## FeRh2Ir [Cmmm]
r²SCAN results
cell volume (Z = 2): 108.6 Å³

## LiYTi2O6 [Pmc21]
r²SCAN results
volume of the unit cell: 216.6 Å³
number of atoms in the cell: 20

## LiNi3AlO5 [C2/m]
r2SCAN+U results
conventional cell volume (Z = 4): 348.0 Å³

## rhombohedral Al12CuNi [R-3, no. 148]
r²SCAN results
unit cell volume (hexagonal axes, Z = 3): 628.3 Å³
volume per atom: 14.96 Å³

## tetragonal AgBaFTe [P4/nmm, no. 129]
r²SCAN results
cell volume: 200.6 Å³
number of formula units Z: 2
volume per atom: 25.08 Å³

## tetragonal Ag2HgI4 [I-42m, no. 121]
vdW-DF3-opt2 results
unit cell volume (Z = 2): 509.0 Å³

## orthorhombic ordered In0.75Al0.25P [I212121, no. 24]
GFN1-xTB (tight binding) results
unit cell volume: 802.2 Å³
number of atoms in the cell: 32

## monoclinic AlGa2InN2P2 [Pm, no. 6]
PET-OMAD-S (machine-learned potential) results
unit-cell volume: 264.9 Å³
number of formula units Z: 2

## monoclinic O8ScTa2Y [P2, no. 3]
GGA-PBEsol results
cell volume V: 144.9 Å³
number of formula units Z: 1

## hexagonal AgCo [P-6m2, no. 187]
GGA-PBEsol results
unit cell volume (Z = 1): 27.62 Å³
volume per atom: 13.81 Å³

## orthorhombic CrMn2O4 [Imma, no. 74]
r2SCAN+U results
conventional cell volume (Z = 4): 307.2 Å³

## Cu2HgSnS4 [I-4]
SevenNet-0 (machine-learned potential) results
volume of the unit cell: 351.5 Å³
number of formula units Z: 2
volume per atom: 21.97 Å³